| Crystal | Symmetry | Case | Functional | Remark | Result |
|---|---|---|---|---|---|
| α-quartz SiO2 | P3_221 | B_Si-N_O associate | HSE06 | another spin is within 0.1 eV | total magnetisation (charge state 0) 2 Bohr magnetons |
| zinc blende BN | - | Mg_B-V_N associate | HSE06 | another spin is within 0.1 eV | total magnetisation (charge state -2) 0 Bohr magnetons |
| Ge-I | - | P_Ge-F_i associate | HSE06 | - | total magnetisation (charge state 0) 0 Bohr magnetons |
| zircon-type HfSiO4 | - | F_O-P_Si associate | HSE06 | some electrons of F_O–P_Si(-6) may be the host's own; F_O–P_Si(-6) may not be converged; the host may rearrange around F_O–P_Si(-6) | total magnetisation (charge state -6) 0 Bohr magnetons |
| zinc blende ZnS | - | V_S-V_S associate | HSE06 | - | total magnetisation (charge state +4) 0 Bohr magnetons; total magnetisation (charge state +2) 0 Bohr magnetons; total magnetisation (charge state 0) 0 Bohr magnetons; total magnetisation (charge state -2) 0 Bohr magnetons |
| β-Ga2O3 | - | Hf_Ga-Hf_Ga associate | HSE06 | - | total magnetisation (charge state +2) 0 Bohr magnetons |
| wurtzite GaN | P6_3mc | B_Ga-Be_i associate | HSE06 | - | total magnetisation (charge state +2) 0 Bohr magnetons; total magnetisation (charge state 0) 0 Bohr magnetons |
| monoclinic HfO2 | - | Sn_Hf-V_Hf associate | HSE06 | the host may rearrange around Sn_Hf–v_Hf(-1); Sn_Hf–v_Hf can rearrange into a lower defect | total magnetisation (charge state -1) 1 Bohr magnetons |